Simulation summary

r²SCAN run on tetragonal TaTi3C2N2 (space group No. 123) finished: unit cell volume (8 atoms) = 80.75 Å³, volume per atom = 10.09 Å³
r²SCAN run on triclinic Sc2NbO5 (space group No. 2) finished: unit cell volume = 189.8 Å³, number of atoms in the cell = 16, volume per atom = 11.86 Å³
GGA-PBEsol run on tetragonal SrCa3Cu2Sb2 (space group No. 115) finished: unit cell volume = 205.6 Å³, number of formula units Z = 1
MS0 run on orthorhombic Y2SeSTe (space group No. 44) finished: unit cell volume = 315.8 Å³, number of formula units Z = 2, volume per atom = 31.58 Å³
r²SCAN run on half-Heusler YPdSb finished: unit cell volume = 284.3 Å³, number of formula units Z = 4, volume per atom = 23.69 Å³
r²SCAN run on monoclinic Mg4Pt3AuGa2 (space group No. 5) finished: unit cell volume = 354.6 Å³, number of formula units Z = 2
r²SCAN run on orthorhombic LaNiCu2Zn (space group No. 44) finished: unit cell volume = 169.2 Å³, number of formula units Z = 2, volume per atom = 16.92 Å³
MACE-MPA-0 (machine-learned potential) run on monoclinic Ag2B2SeTe3 (space group No. 5) finished: unit cell volume = 375.0 Å³, number of formula units Z = 2, volume per atom = 23.44 Å³